Computed values

According to HSE06 hybrid DFT, monoclinic Cu2 F6 In1 (space group C2/m, no. 12) has a calculated gap of one spin of 3.40 eV.
According to r2SCAN meta-GGA, CoTi2Se4 (space group C2/m) has a mean Bader basin volume (Co) of 11.5 Å³, a mean Bader basin volume (Ti) of 9.9 Å³ and a mean Bader basin volume (Se) of 25.4 Å³.